Calculated properties

[r2SCAN+rVV10 with HSE06 band edges] C9H6CrO3 in P21/m, Cl on O's site, site 4f at 0.43 0.06 0.28: unpaired electrons (charge +1) = 0.00, unpaired electrons (charge 0) = 1, unpaired electrons (charge -1) = 0.00
[r2SCAN with HSE06 band edges] BaSi2O5 in Pnma, P on Si's site: unpaired electrons (charge +1) = 0.00, unpaired electrons (charge 0) = 1, unpaired electrons (charge -1) = 0.00
[r2SCAN+rVV10 with HSE06 band edges] barium antimonide Ba5Sb4 in No. 64, Sb vacancy defect (v_Sb), site 8f at 0 0.11 0.61 (remark: further charges may be stable): unpaired electrons (charge +1) = 0.00, unpaired electrons (charge 0) = 1
[r2SCAN with HSE06 band edges] cesium hexafluorozirconate (Cs2ZrF6) in No. 164, Sr at the Cs position (Sr_Cs) (remark: further charges may be stable): unpaired electrons (charge +1) = 0.00, unpaired electrons (charge 0) = 1
[r2SCAN with HSE06 band edges] TaZnO3F in No. 2, O vacancy defect (v_O), site 2i at 0.24 0.31 0.5 (remark: further charges may be stable): unpaired electrons (charge +2) = 0.00, unpaired electrons (charge 0) = 0.00, unpaired electrons (charge -1) = 1
[r2SCAN with HSE06 band edges] ZnTiB2O6 in No. 14, Li at the Zn position (Li_Zn) (remark: further charges may be stable): unpaired electrons (charge 0) = 1, unpaired electrons (charge -1) = 0.00
[r2SCAN with HSE06 band edges] zinc-blende aluminium phosphide, Mg at the Al position (Mg_Al) (remark: further charges may be stable): unpaired electrons (charge 0) = 1, unpaired electrons (charge -1) = 0.00
[r2SCAN+rVV10 with HSE06 band edges] platinum(IV) sulfide (PtS2) in No. 166, native Pt interstitial (Pt_i): unpaired electrons (charge +2) = 0.00, unpaired electrons (charge +1) = 1, unpaired electrons (charge 0) = 0.00
[r2SCAN with HSE06 band edges] CdCuAgSiSe4 in No. 82, N at the Se position (N_Se) (remark: further charges may be stable): unpaired electrons (charge 0) = 1, unpaired electrons (charge -1) = 0.00
[r2SCAN with HSE06 band edges] TbTaO4 in C2/c, interstitial Ta (remark: further charges may be stable): unpaired electrons (charge +5) = 0.00, unpaired electrons (charge +3) = 0.00, unpaired electrons (charge +2) = 1, unpaired electrons (charge +1) = 0.00, unpaired electrons (charge 0) = 1, unpaired electrons (charge -1) = 0.00
[r2SCAN with HSE06 band edges] GaAl2N3 in Cc, Ga vacancy: unpaired electrons (charge -2) = 1, unpaired electrons (charge -3) = 0.00
[r2SCAN with HSE06 band edges] M'-LuTaO4 in P2/c, Ta on Lu's site: unpaired electrons (charge +2) = 0.00, unpaired electrons (charge +1) = 1, unpaired electrons (charge 0) = 2, unpaired electrons (charge -1) = 1, unpaired electrons (charge -2) = 0.00, unpaired electrons (charge -3) = 1
[r2SCAN with HSE06 band edges] o-hafnia in No. 29, C at the Hf position (C_Hf) (remark: further charges may be stable): unpaired electrons (charge +4) = 0.00, unpaired electrons (charge +3) = 1, unpaired electrons (charge +1) = 1, unpaired electrons (charge 0) = 0.00, unpaired electrons (charge -2) = 0.00, unpaired electrons (charge -3) = 1
[r2SCAN with HSE06 band edges] calcium zirconium oxide Ca2Zr3O8 in No. 12, N at the O position (N_O), site 4i at 0.1 0 0.41: unpaired electrons (charge +3) = 0.00, unpaired electrons (charge +2) = 1, unpaired electrons (charge +1) = 2, unpaired electrons (charge 0) = 1, unpaired electrons (charge -1) = 0.00
[r2SCAN with HSE06 band edges] SnBiSbO6 in No. 149, Si at the Sb position (Si_Sb) (remark: further charges may be stable): unpaired electrons (charge 0) = 1, unpaired electrons (charge -1) = 0.00
[r2SCAN+rVV10 with HSE06 band edges] gallium aluminum antimonide GaAlSb2 in No. 115, Co at the Ga position (Co_Ga): unpaired electrons (charge 0) = 2, unpaired electrons (charge -1) = 3
[r2SCAN with HSE06 band edges] hafnium titanium oxide Hf7TiO16 in No. 1, Ti vacancy defect (v_Ti): unpaired electrons (charge -4) = 0.00
[r2SCAN with HSE06 band edges] calcium thiogallate (CaGa2S4) in No. 70, Ga antisite on the S site (Ga_S), site 32h at 0.0 0.34 0.5 (remark: further charges may be stable): unpaired electrons (charge +3) = 0.00, unpaired electrons (charge +2) = 1, unpaired electrons (charge +1) = 0.00, unpaired electrons (charge -1) = 0.00, unpaired electrons (charge -2) = 1, unpaired electrons (charge -3) = 0.00
[r2SCAN with HSE06 band edges] A-type yttria in No. 164, C at the O position (C_O), site 1a at 0 0 0 (remark: further charges may be stable): unpaired electrons (charge +4) = 0.00, unpaired electrons (charge +2) = 2, unpaired electrons (charge +1) = 1, unpaired electrons (charge 0) = 2, unpaired electrons (charge -1) = 1, unpaired electrons (charge -2) = 0.00
[r2SCAN with HSE06 band edges] BiTeO4 in No. 5, Te vacancy defect (v_Te), site 4c at 0.23 0.63 0.64 (remark: further charges may be stable): unpaired electrons (charge +1) = 1, unpaired electrons (charge -1) = 1, unpaired electrons (charge -2) = 0.00
[r2SCAN+rVV10 with HSE06 band edges] CdCON2H4Cl2 in No. 2, Eu at the Cd position (Eu_Cd): unpaired electrons (charge +1) = 6, unpaired electrons (charge 0) = 7, unpaired electrons (charge -2) = 7
[r2SCAN with HSE06 band edges] indium titanium oxide In2Ti2O7 in No. 12, In antisite on the Ti site (In_Ti): unpaired electrons (charge +2) = 1, unpaired electrons (charge +1) = 0.00, unpaired electrons (charge -1) = 0.00
[r2SCAN with HSE06 band edges] bismuth molybdenum oxide Bi14Mo5O36 in No. 5, N at the O position (N_O), site 4c at 0.2 0.75 0.96: unpaired electrons (charge +3) = 0.00, unpaired electrons (charge +2) = 1, unpaired electrons (charge +1) = 0.00, unpaired electrons (charge -1) = 0.00
[r2SCAN+rVV10 with HSE06 band edges] thorium nitride iodide (ThNI) in No. 129, I antisite on the N site (I_N): unpaired electrons (charge +2) = 0.00, unpaired electrons (charge +1) = 1